DFT results

CaGa2GeN4 (space group P21) / the learned potential PET-MAD, at its own relaxed structure and not DFT's / volume after relaxation with a machine learning potential 12.63 Å3/atom / formation energy ΔE_f with structures relaxed and evaluated by a machine-learned interatomic potential -0.621 eV/atom / energy relative to competing phases from a machine-learning potential at its own optimized geometries 105 meV/atom
silver platinum sulfide Ag2PtS3 (space group C2/m, monoclinic) / the learned potential PET-MAD, at its own relaxed structure and not DFT's / volume after relaxation with a machine learning potential 20.86 Å3/atom / formation energy ΔE_f with structures relaxed and evaluated by a machine-learned interatomic potential -0.212 eV/atom / energy relative to competing phases from a machine-learning potential at its own optimized geometries 76 meV/atom